DFT-HSE06 predicts that Na3SeO4F (P-43m) has a theoretical minimum direct energy gap of 6.398 eV. r2SCAN+SOC gives holes in PbTe2 (Pa-3) (remark: The undoped crystal's own electrons and holes change the coefficient by 10 μV/K or more up to 10¹⁹ per cm³ at 300 K, up to 10¹⁹ at 600 K and up to 10²⁰ at 900 K, and the second set's often at heavier doping and lower temperature too. Those values hang on the gap, and on giving electrons and holes the same relaxation time. r2SCAN can close a real gap. HSE06 gives these bands no gap) an absolute Seebeck coefficient S(T = 300 K) at doping level N = 1e+18 cm⁻³ of 16 uV/K, an absolute Seebeck coefficient S(T = 300 K) at doping level N = 1e+19 cm⁻³ of 105 uV/K and an absolute Seebeck coefficient S(T = 300 K) at doping level N = 1e+20 cm⁻³ of 45 uV/K.